DFT results

Compound, Space group, Case, Theory, Remark, Result, measured
NaNbO3, Pm-3m, -, HSE, -, calculated band gap 3.0 eV, band gap 3.29 eV (cubic perovskite)
Pm-3m HoMg(110) on Pm-3n V3Ge(110), -, -, r2SCAN+rVV10, -, interface separation energy 2.96 J/m^2; shortest interfacial contact distance 2.65 angstrom; Φ(HoMg) − Φ(V3Ge) -0.18 eV, -
ZnCrRhO4, "Imma, #74", at 300 K, r2SCAN+U, -, frequency at which the normalised accumulated lattice thermal conductivity reaches 50% 72 cm⁻¹; frequency at which the normalised accumulated lattice thermal conductivity reaches 90% 204 cm⁻¹, -
SrTbIr4, "R-3m, #166", -, r²SCAN, -, density 15.21 g cm⁻³; Fermi-level density of states 0.85 per eV per atom, -
SiC (100) (F-43m)/Ba2OTe (001) interface, -, -, r2SCAN+rVV10, -, interface separation energy 1.05 J/m^2; shortest interfacial contact distance 2.55 angstrom; interface dipole barrier 2.28 eV, -
VWCr2, "P-3m1, #164", -, r²SCAN, -, maximum atomic magnetic moment μ_max 2.63 μ_B; net magnetization 0.00 T; abs(P(E_F)) 0.00 %, -
La4SiAsTe2, "P2/m, #10", -, r2SCAN+rVV10, -, B_0 62 GPa, -
CaZnIn5, "P4/mmm, #123", -, r²SCAN, -, CIELAB lightness 89; redness (a*) 2; CIELAB b* 3; chroma C* 4, -
SrCaAg2, P4/mmm, "(110) surface, 10.6 Å film", HSE, -, electron work function 2.6 eV, -
LiCa2AuN2, "P42/mnm, #136", -, r2SCAN + spin-orbit coupling, -, r2SCAN+SOC band gap 0.98 eV, -
W2Mo5, "R-3m, #166", -, r²SCAN, -, reflectance (λ = 450 nm) 60 %; reflectance (λ = 550 nm) 58 %; reflectance (λ = 633 nm) 59 %; reflectance (λ = 650 nm) 58 %, -
film of ZrRuSi on H-terminated diamond (100), -, -, r²SCAN, -, interface energy E_int 2.05 J/m^2, -
Ca2TiSnSi2O10, "P-1, #2", "P at the Si position, in the growth that favours it most", r2SCAN with HSE06 band edges, further charges may be stable, "defect formation energy ΔH_D,q (q = +1, E_F = E_V) -3.01 eV; defect formation energy ΔH_D,q (q = 0, E_F = E_V) 0.82 eV", -
(211)-oriented Th2In surface, "I4/mcm, #140", -, r²SCAN, -, specific surface energy 1.1 J/m^2, -
Sn3Ge2Si3, "P3m1, #156", -, r2SCAN+rVV10, -, enthalpy of formation 0.2 eV atom⁻¹, -
Si2N2O, Cmc21, P on Si's site next to interstitial H, PBE0, P_Si–H_i(+2) is lower with its parts further apart, E_b for P_Si (q = +1) + H_i (q = +1) -> (P_Si-H_i) (q = +2) (energy cost of separating the pair) -0.97 eV, -
KCdSb, "P4/nmm, #129", K antisite on the Cd site, HSE, -, transition level ε(0/−) measured from the VBM 0.03 eV; transition level ε(0/−) measured down from the CBM 0.34 eV, -
InCl3, R-3, at 3 GPa, rVV10, -, lowest zone-center optical phonon frequency (negative if imaginary) 61.43 cm⁻¹, -
La2O2S (01-11)/BaSrTi2O6 (110) [perovskite (100)] interface, -, -, r2SCAN+rVV10 with HSE06 band edges, -, band offset VBM(La2O2S) − VBM(BaSrTi2O6) 1.25 eV; band offset CBM(La2O2S) − CBM(BaSrTi2O6) 2.03 eV, -
ZrSi2 (010)/BaS (100) interface, -, -, r2SCAN+rVV10, this method failed a lab check: work of separation, interface separation energy 1.01 J/m^2, -
KSr23Zr4O32, "Cmmm, #65", -, r2SCAN0, the magnetic order is undecided, net magnetic moment μ 0.0 Bohr magnetons per atom, -
BaSrMnO4, "I4mm, #107", -, r²SCAN, -, average volume per atom 14 Å3/atom, -
CaHoCuSe2S, "Cmcm, #63", -, r²SCAN, -, electron DOS mass m_de 0.70 mₑ; effective density of states in the conduction band at 300 K 1.5e+19 cm⁻³; E_CB2 − E_CB1 0.40 eV; effective mass (holes) 0.98 mₑ; hole density-of-states effective mass 1.1 mₑ; effective density of states for holes at T = 300 K 2.9e+19 cm⁻³, -
Mg0.5Ni0.5O, "Fm-3m, #225", random substitutional alloy, r2SCAN+U, -, average volume per atom 9 Å3/atom, -
Cs2CdNp2Se6, "C2/m, #12", -, r2SCAN+rVV10, -, electron DOS mass m_de 13 mₑ; effective density of states in the conduction band at 300 K 1.2e+21 cm⁻³; separation between the lowest conduction band and the next one of the same spin 0.00 eV; effective mass (holes) 3.2 mₑ; hole density-of-states effective mass 6.0 mₑ; effective density of states for holes at T = 300 K 3.6e+20 cm⁻³, -
Zn2Y (BaZnFe6O11), -, -, HSE, -, calculated band gap 2.6 eV, -
Ag2TiSiO5, "P4/nmm, #129", -, r²SCAN, -, mean Ag on-site force constant 48 N/m; mean Ti on-site force constant 456 N/m; mean Si on-site force constant 685 N/m; mean O on-site force constant 262 N/m, -
SrPd2InGe, P4/nmm, -, r²SCAN, -, magnitude of the In quadrupole coupling constant 109 MHz; position of the highest-frequency peak in the indium NQR spectrum 18.1 MHz; V_zz(Ge) -1.74 ×10²¹ V/m²; EFG asymmetry parameter η at the Ge site 0.00; magnitude of the Ge quadrupole coupling constant 8.26 MHz; position of the highest-frequency peak in the germanium NQR spectrum 1.38 MHz, -
monoclinic potassium hexachlorotellurate, -, -, "diffusion Monte Carlo on cohesion (with LDA's fixed nodes, against r2SCAN+rVV10)", -, DMC correction to the cohesive energy -0.12 eV atom⁻¹, -
MgHg2Te3, I-4m2, -, GGA-PBEsol, -, B_0 40 GPa, -
La3Pt8Sb, R3m, -, r²SCAN, -, bandgap calculated with spin–orbit coupling (SOC) 0.00 eV, -
a-Ta0.77Y0.23O2.27, -, -, r2SCAN+rVV10, a learned potential made the glass; this method failed its lab check; its conductivities tend to be low, diffuson thermal conductivity (Allen-Feldman) at 300 K 0.724 W/(m·K); heat diffusivity at 300 K 0.312 mm²/s, -